crystal, symmetry, system, theory, remark, result
IrO2(100) (P42/mnm) covered by CoGa(110) (Pm-3m), -, -, r2SCAN+rVV10, -, W_sep 2.43 J m⁻²; shortest interfacial contact distance 1.84 Å; junction contact potential -1.23 eV
SnTe2, P63/mmc, -, LDA, doubtful: it includes the strain energy of another functional's geometry, ΔE relative to the pyrite structure 16.79 meV atom⁻¹
rhombohedral Zr2Ti3Ir, R-3m, -, MACE-MPA-0 (machine-learned potential), -, lowest optical-branch frequency at the BZ center (negative for an imaginary mode) 79.83 cm-1
monoclinic Sc2Cr3Si4, P21/c, -, r²SCAN, -, mean atomic volume 14 Å³ per atom
Ba3FeN3, P63/m, -, r²SCAN, -, G 20.8 GPa; Young's modulus E 52.6 GPa; Poisson's ratio 0.27; density 5.36 g/cc; bulk modulus (K) 33.6 GPa; A^U 0.52
Y2NiPt3In2, P3m1, -, r²SCAN, -, principal EFG component V_zz at the Ni site -4.98 ×10²¹ V/m²; asymmetry parameter of the electric field gradient at Ni 0.00; magnitude of C_Q(Ni) 19.5 MHz; highest ν_NQR(Ni) 9.76 MHz
orthorhombic ordered Ge0.25Si0.75, Cmcm, -, HSE06, -, computed E_g^dir 1.164 eV
tetragonal La2Mn2O3Te2, I4/mmm, biaxially strained by -0.8% in the (100) plane, PBEsol+DMFT, -, largest paramagnetic-state d-shell local moment at long times 4.769 μB; highest instantaneous on-site magnetic moment of the d electrons 4.794 μB
anti-NiAs-type NbN, -, (10-11) surface plane, r²SCAN, -, specific surface energy 2.4 J m⁻²
SbPS4, P-1, "Co on Sb's site, site 2i at 0.41 0.48 0.84, in the growth that favours it most", r2SCAN+rVV10 with HSE06 band edges, further charges may be stable, formation energy (E_F = E_g/2) 0.71 eV
tetragonal Y5Au4Ga, P4/mmm, -, r²SCAN, -, mean atomic volume 23 Å³ per atom
Si0.72Ca0.28O1.01N0.47 glass, -, -, r2SCAN+rVV10, a learned potential made the glass, density 2.745 g/cc; elastic modulus 102 GPa; average number of nearest neighbors per cation 4.57; average distance between bonded atoms 1.960 Å; formation energy per atom -2.45 eV per atom
rhombohedral Cs2K2HgSb2, R-3m, -, r2SCAN+rVV10, -, m_e* 0.31 m0
alpha-NdB3O6, -, O interstitial (O_i), HSE06, further charges may be stable; 4f levels left out, (0/2−) thermodynamic transition level above the valence band edge 2.10 eV; (0/2−) thermodynamic transition level below the conduction band edge 5.28 eV
monoclinic CaGeSe2, Pm, -, r2SCAN+rVV10, -, average atomic basin volume of calcium from Bader analysis 13.7 Å^3; average atomic basin volume of germanium from Bader analysis 20.2 Å^3; average atomic basin volume of selenium from Bader analysis 33.1 Å^3
Al2SiTe, I-42d, "N on Te's site, in the growth that favours it most", r2SCAN+rVV10 with HSE06 band edges, -, formation energy (E_F = E_g/2) 3.14 eV